## Y2CuGa3 (Cm, #8)
DFT (PBEsol) results
formation enthalpy: -0.65 eV/atom

## La6Mg23Ru (Fm-3m, #225)
r2SCAN meta-GGA results
interstitial electron count per f.u.: 1.08

## NaMn2InCl6 (C2/c, #15)
r2SCAN+SOC results
anisotropy constant K: 0.0040 MJ/m³
magnetic anisotropy energy (MAE): 0.0033 meV per magnetic atom

## CsV2OS2 (P4/mmm, #123), (102) surface, terminated by a half layer of V, with S beneath
r2SCAN meta-GGA results
isotropic surface stress f (tensile positive): 0.0 N/m

## MgHfIrAl (F-43m, #216)
r2SCAN meta-GGA results
average on-site force constant of Mg: 131 N/m
average on-site force constant of Hf: 252 N/m
average on-site force constant of Ir: 163 N/m
average on-site force constant of Al: 126 N/m

## Bi8Se9 (R-3m, #166), (0001) surface, Bi-terminated, with Bi beneath
r2SCAN+rVV10 results
workfunction: 4.26 eV

## CuPO2 (I-42d, #122)
DFT (PBEsol) results
formation enthalpy: -0.41 eV/atom

## Ag2TeI4 (I4/m, #87)
N12-SX results
calculated band gap: 2.38 eV

## AgCu2NbSe4 (P-42m, #111), Ag vacancy, optimal growth conditions for forming the defect
r2SCAN+rVV10 with HSE06 band edges results
defect formation energy ΔHD,q (q = 0, EF = EV): 1.16 eV
defect formation energy ΔHD,q (q = -1, EF = EV): 1.38 eV

## Rh2MnIn (P4/mmm, #123)
r2SCAN meta-GGA results
g(EF): 0.27 per eV per atom

## Ta2Nb2MoP5 (P-6m2)
r2SCAN meta-GGA results
unit-cell edge length a: 3.308 Å
cell length c: 16.45 Å
D_calc: 8.506 g/cm^3
mean nearest-neighbor separation: 2.514 Å

## Hf2Sn2S7Se (P3m1, #156)
r2SCAN+D3(BJ) results
calculated lowest direct bandgap: 1.601 eV

## YScN2 (P4/mmm, #123), free holes
r2SCAN+SOC results
remark: The undoped crystal's own electrons and holes change the coefficient by 10 μV/K or more up to 10¹⁹ per cm³ at 600 K and up to 10¹⁹ at 900 K, and the second set's often at heavier doping and lower temperature too. Those values, of which some even have their sign reversed, hang on the gap, and on giving electrons and holes the same relaxation time. r2SCAN usually makes a gap too narrow. HSE06 gives these bands a gap of 0.97 eV
maximum power factor divided by relaxation time at room temperature with a Seebeck coefficient magnitude of at least 100 μV/K: 10 ×10¹⁰ W/(m K² s)
maximum power factor divided by relaxation time at 600 K with a Seebeck coefficient magnitude of at least 100 μV/K: 35 ×10¹⁰ W/(m K² s)

## ferroelectric orthorhombic hafnium(IV) oxide, Ta–Al complex (Ta_{Hf}–Al_{Hf})
r2SCAN meta-GGA results
remark: some electrons of Al_Hf–Ta_Hf(-6) may be the host's own; Al_Hf–Ta_Hf(-6) may not be converged; some electrons of Ta_Hf(-5) may be the host's own; Ta_Hf(-5) may not be converged
pair binding energy (energy cost of separating the pair) for Al_{Hf}⁻¹ + Ta_{Hf}⁻⁵ -> (Al_{Hf}–Ta_{Hf})⁻⁶: -0.26 eV

## h-magnesium monoxide (P63/mmc, #194)
r2SCAN meta-GGA results
shear modulus: 67.9 GPa
tensile modulus: 175 GPa
ν: 0.29
D_calc: 3.04 g/cm^3
bulk modulus B: 137 GPa
AU: 2.2
measured: MgO (Fm-3m): bulk modulus = 159.9 GPa; MgO (magnesia, Fm-3m): density = 3.58 g/cm³; MgO (periclase, Fm-3m): shear modulus = 129.4 GPa (298 K, Voigt-Reuss-Hill average); MgO (phase not stated): Young's modulus = 310 GPa (single crystal, 298 K, whisker, along whisker axis); MgO (rock salt, Fm-3m): Poisson's ratio = 0.18 (293 K)

## SrYIr4 (F-43m)
DFT (PBEsol) results
N(E) within ~0.2 eV of EF: 0.930 states/eV per atom
Hill shear modulus: 69.94 GPa
Young's modulus (Voigt–Reuss–Hill average): 187.1 GPa
stiffness matrix element C11: 266.6 GPa
stiffness matrix element C12: 155.0 GPa
stiffness matrix element C44: 81.36 GPa

## cubic RbCl(100)/trigonal AgScSe2(10-10) interface
r2SCAN+rVV10 with HSE06 band edges results
valence band lineup (RbCl measured from AgScSe2): -2.49 eV
conduction band lineup (RbCl measured from AgScSe2): 2.45 eV

## 1T-PtS2 (P-3m1)
r2SCAN+rVV10 results
mean atoms-in-molecules (AIM) charge on Pt: 0.53 e
mean atoms-in-molecules (AIM) charge on S: -0.26 e

## GdAmV2O8 (I-4m2, #119)
r2SCAN meta-GGA results
average Bader volume per Gd atom: 14.0 Å3
average Bader volume per Am atom: 16.6 Å3
average Bader volume per V atom: 7.5 Å3
average Bader volume per O atom: 15.3 Å3

## AuCrO2 (Cmcm, #63)
SOGGA results
ω_max(Γ) of the simulation cell: 647.2 1/cm
highest spin magnetic moment among all atomic sites: 2.652 μB

## lead silicofluoride (R-3m, #166)
r2SCAN meta-GGA results
Vzz at the Pb nucleus: -3.12 ×10²¹ V/m²
quadrupole asymmetry parameter for lead: 0.00
Vzz at the Si nucleus: -0.27 ×10²¹ V/m²
quadrupole asymmetry parameter for silicon: 0.00
Vzz at the F nucleus: 11.8 ×10²¹ V/m²
quadrupole asymmetry parameter for fluorine: 0.47

## C18H16ClNO (P21)
r2SCAN+rVV10 shifted to the HSE06 gap results
E_onset (direct absorption, α = 1/μm): 4.33 eV
calculated absorption threshold measured from the band-gap energy: 0.16 eV
E_onset (direct absorption, α = 10/μm): 4.42 eV
direct optical absorption coefficient α at λ = 589 nm: 0.00 per μm
theoretical maximum power conversion efficiency of a 0.5 μm thick solar cell from direct absorption: 0.0 %

## Au4Al (I4/m, #87)
r2SCAN meta-GGA results
remark: metallic, and in good metals electrons carry most of the heat
ratio of bulk modulus to shear modulus: 8.75
speed of sound (longitudinal): 3.09 km/s
transverse acoustic velocity: 0.97 km/s
Debye sound velocity vD: 1.11 km/s
T_Debye: 128 K
minimal lattice thermal conductivity (k_min): 0.42 W/m-K

## Na2AgNbO4 (I-42m, #121)
GAM results
formation enthalpy: -1.70 eV/atom

## FrZnF4 (I4/mcm, #140)
HSE06 hybrid DFT results
calculated band gap: 1.87 eV

## stannite-type Cu2HgGeS4
r2SCAN meta-GGA results
3d orbital population per Cu atom (occupied states): 9.7
mean energy of the filled copper 3d states measured from the valence band edge: -1.87 eV
5d orbital population per Hg atom (occupied states): 10
mean energy of the filled mercury 5d states measured from the valence band edge: -7.36 eV
4s orbital population per Ge atom (occupied states): 1.3
mean energy of the filled germanium 4s states measured from the valence band edge: -10.90 eV

## La7Y (Fm-3m, #225)
r2SCAN meta-GGA results
real permittivity ε′ at 633 nm: -14
imaginary part of the dielectric function at 633 nm: 22

## SrZr3O4F6 (Fm-3m, #225), temp. 300 K
r2SCAN meta-GGA results
percentage ratio of third-order to harmonic forces under classical thermal sampling: 13
100 × τ_4ph⁻¹/τ_total⁻¹ for heat-carrying modes: 9
percentage contribution of tunneling to thermal conductivity: 17

## Mg2IrCu (P4/mmm, #123)
r2SCAN meta-GGA results
atomic volume: 14.9 Å3/atom

## Sr2Ca2Bi2Se (I4/mmm, #139), conduction-band electrons
r2SCAN+SOC results
remark: The undoped crystal's own electrons and holes change the coefficient by 10 μV/K or more up to 10¹⁸ per cm³ at 900 K, and the second set's often at heavier doping and lower temperature too. Those values hang on the gap, and on giving electrons and holes the same relaxation time. r2SCAN usually makes a gap too narrow. HSE06 gives these bands a gap of 0.48 eV
peak thermoelectric power factor per relaxation time at 600 K: 18 ×10¹⁰ W/(m K² s)
peak thermoelectric power factor per relaxation time at 900 K: 31 ×10¹⁰ W/(m K² s)

## K4Mn3F10 (I4/mmm, #139)
r2SCAN+SOC results
anisotropy constant K: 0.023 MJ/m³
magnetic anisotropy energy (MAE): 0.013 meV per magnetic atom

## LaNiIrAs2 (P4/nmm, #129)
r2SCAN meta-GGA results
atomic volume: 18.1 Å3/atom